formula & symmetry & case & theory & bulk modulus [GPa] \\
\hline
ordered WTe$_{0.5}$Se$_{1.5}$ & No. 187 & - & r2SCAN+rVV10 & 49 \\
CrFeAs & F-43m & - & r2SCAN meta-GGA & 75 \\
RbLiMgS$_2$ & No. 119 & - & r2SCAN meta-GGA & 28 \\
LaRhTl$_4$Si$_2$ & No. 123 & - & r2SCAN meta-GGA & 62 \\
Ba2HFI2 & P21/m & 2 + 2 superlattice & PET-MAD-S 1.6 (machine-learned potential) & 27 \\
MgTi$_2$Pt$_9$ & No. 123 & - & r2SCAN meta-GGA & 239 \\
Ti6CN5 & C2/m & - & r2SCAN meta-GGA & 288 \\
Ba6Ca7 & R-3m & - & r2SCAN meta-GGA & 13 \\
CaTe$_2$O$_5$ & No. 60 & - & r2SCAN meta-GGA & 45 \\
Ca$_4$PI$_5$ & No. 12 & - & HSE06 hybrid DFT & 18 \\
HfPt$_2$Zn & No. 59 & - & r2SCAN meta-GGA & 199 \\
AgPd$_{4}$Pr & F$\bar{4}$3m, cubic & - & r2SCAN meta-GGA & 131 \\